formula  symmetry  method  result
La6PSe3S2  C2/m  r2SCAN+rVV10  energy above hull 2 meV/atom; cohesive energy 5.89 eV/atom; states at Fermi level 0.48 per eV per atom; unenhanced Sommerfeld coefficient 13.7 mJ/(mol K²); density 5.96 g/cm³
Sc-Nb-Rh compound ScNb₂Rh₉  P4/mmm  r2SCAN  energy above hull 5 meV/atom; cohesive energy 6.09 eV/atom; states at Fermi level 0.62 per eV per atom; unenhanced Sommerfeld coefficient 17.4 mJ/(mol K²); density 10.98 g/cm³
Sc2HfRu3  P4/mmm  r2SCAN  energy above hull 4 meV/atom; cohesive energy 6.25 eV/atom; states at Fermi level 0.53 per eV per atom; unenhanced Sommerfeld coefficient 7.50 mJ/(mol K²); density 9.61 g/cm³; formation energy with spin-orbit coupling -0.696 eV/atom
silver rhodium chloride (AgRhCl₆)  C2/m  r2SCAN+rVV10  energy above hull 88 meV/atom; cohesive energy 2.73 eV/atom; states at Fermi level 0.30 per eV per atom; unenhanced Sommerfeld coefficient 5.60 mJ/(mol K²); density 3.58 g/cm³